Ac2SiI2 in R-3m by r2SCAN+rVV10 -> vibrational free energy F<sub>vib</sub> at T = 50 K 17 meV atom⁻¹, vibrational free energy F<sub>vib</sub> at T = 100 K 9 meV atom⁻¹, vibrational free energy F<sub>vib</sub> at T = 200 K -23 meV atom⁻¹, vibrational free energy F<sub>vib</sub> at T = 298 K -66 meV atom⁻¹, vibrational free energy F<sub>vib</sub> at T = 600 K -242 meV atom⁻¹, vibrational free energy F<sub>vib</sub> at T = 1000 K -537 meV atom⁻¹
AgCaSbTe<sub>3</sub> in P2<sub>1</sub>/m, Sr<sub>Ag</sub>, in the growth limit that most favours this defect by r2SCAN+rVV10 with HSE06 band edges -> defect formation energy E^f for a mid-gap Fermi level 1.98 eV
Au<sub>5</sub>GaSb in P4/mmm by vdW-DF2 -> heat of formation -0.02 eV/atom
ordered Mg<sub>0.25</sub>Cd<sub>0.75</sub>Te in I-42m, Li<sub>Mg</sub> by DFT-HSE06 (remark: further charges may be stable) -> ε(+1/-1) − E<sub>v</sub> 0.19 eV, E<sub>c</sub> − ε(+1/-1) 1.82 eV
BiNb<sub>3</sub>O<sub>9</sub> in P2<sub>1</sub>/m, conduction-band electrons by r2SCAN + spin-orbit coupling -> maximum power factor per unit relaxation time (PF/τ) at 300 K 12 ×10¹⁰ W/(m K² s), maximum power factor per unit relaxation time (PF/τ) at 600 K 25 ×10¹⁰ W/(m K² s), maximum power factor per unit relaxation time (PF/τ) at 900 K 31 ×10¹⁰ W/(m K² s)
Ca<sub>2</sub>IrK<sub>3</sub>O<sub>6</sub> in C2/m by DFT-r2SCAN -> size of the spin moment per iridium atom with spin-orbit interaction included 0.78 μB
AuPSr<sub>2</sub> in Fm-3m by r2SCAN+rVV10 -> NN Sr–Au separation 3.23 Å, NN Sr–P separation 3.23 Å
Ga<sub>5</sub>PtSc<sub>6</sub> in Cmmm by DFT-r2SCAN -> interband part of Im ε(ω) at a photon energy of 0.5 eV 55, interband part of Im ε(ω) at a photon energy of 0.75 eV 43, interband part of Im ε(ω) at a photon energy of 1 eV 34, interband part of Im ε(ω) at a photon energy of 1.25 eV 35, interband part of Im ε(ω) at a photon energy of 1.5 eV 29, interband part of Im ε(ω) at a photon energy of 2 eV 21